When Al3PdF12 (P-1, No. 2) is calculated with DFT (r2SCAN), the volume is 11.0 Å³ per atom.